DFT results

[r²SCAN] La2Rh4Bi3Sb (space group #115), 121Sb Mössbauer spectrum: isomer shift against InSb (Sb) = 1.16 mm/s, quadrupole coupling (Sb) = 5.03 mm/s, field gradient Vzz (Sb) = -11.5 ×10²¹ V/m², field gradient's asymmetry (Sb) = 0.00
[r²SCAN] Mg2Pd3O8 (space group #12): electronic permittivity = 6.78, ionic permittivity = 3.91, refractive index = 2.60, birefringence = 0.624, reflectance below the gap = 0.198, electronic polarisability = 23.1 Å³ per formula unit
[r2SCAN+U shifted to the HSE06 gap] Na2CuMnO4 (space group P2/m): computed onset above band gap = 0.06 eV, onset of direct absorption at 10 per μm = 2.31 eV, direct absorption at 589 nm = 3.9 per μm, efficiency of an ideal solar cell 0.5 μm thick by direct absorption = 21.9 %
[strained cells' levels (r2SCAN, without spin-orbit coupling)] Cu2InGaO4 (space group #164): holes' deformation potential = 1.9 eV
[DD-RSH-CAM] Si2(CN2)N2 (space group Aea2), Ru on C's site: transition level above valence band (+2/+1) = 0.40 eV, transition level below conduction band (+2/+1) = 7.06 eV
[HSE06] beta-Sr2SiO4 (space group P21/c), Sr vacancy, site 4e at 0.31 0.16 0.08: zero phonon line (electron capture at charge -1) = 5.09 eV, relaxation energy (electron capture at charge -1) = 1.68 eV, mean phonon energy (electron capture at charge -1) = 70 meV, lower bound on the Huang Rhys factor (electron capture at charge -1) = 24.1, classical barrier to nonradiative capture (electron capture at charge -1) = 1.72 eV, emission peak if radiative (electron capture at charge -1) = 3.41 eV
[r²SCAN] Sc3MoN4 (space group #13): net magnetic moment = 0.00 μB/atom
[r²SCAN] melilite-type Ca2CoSi2O7: bulk modulus = 97 GPa
[r2SCAN + SOC] pyrite FeS2 (space group Pa-3), holes (remark: The undoped crystal's own electrons and holes change the coefficient by 10 μV/K or more up to 10¹⁸ per cm³ at 600 K and up to 10²⁰ at 900 K, and the second set's often at heavier doping and lower temperature too. Those values, of which some even have their sign reversed, hang on the gap, and on giving electrons and holes the same relaxation time. r2SCAN usually makes a gap too narrow; The holes are so heavy that they may hop rather than move in bands, which the calculation assumes): highest power factor over relaxation time (300 K) = 24 ×10¹⁰ W/(m K² s), highest power factor over relaxation time (600 K) = 31 ×10¹⁰ W/(m K² s), highest power factor over relaxation time (900 K) = 30 ×10¹⁰ W/(m K² s)
[r2SCAN+rVV10] ScB2(10-11) [P6/mmm] on Bi4Te3(10-11) [R-3m]: shortest distance across = 2.25 Å, interface dipole = -0.72 eV
[r²SCAN] Nb2MoB2 (space group #127): resistivity times mean free path along worst axis = 25.1 ×10⁻¹⁶ Ω m²
[r²SCAN] Zr2Pt (space group I4/mcm): states at Fermi level with spin-orbit coupling = 1.00 per eV per atom, cohesive energy with spin-orbit coupling = 6.27 eV/atom